| Compound | Space group | Method | Result |
|---|---|---|---|
| rhombohedral Al$_{4}$C$_{3}$ | R$\bar{3}$m | DFT (r2SCAN) | hole conductivity effective mass (directional harmonic mean) 0.740 m0 |
| BAl2P2As | P3m1 | PET-MAD-S 1.6 (machine-learned potential) | c$_{44}$ 54.23 GPa; Poisson's ratio ν$_{H}$ in the Hill approximation 0.234; empirically predicted hardness H$_{V}$ 9.103 GPa; polycrystalline longitudinal sound velocity 7.551 km/s; transverse wave speed c$_{T}$ in a polycrystalline solid 4.448 km/s; Debye characteristic temperature from elastic data 556.8 K |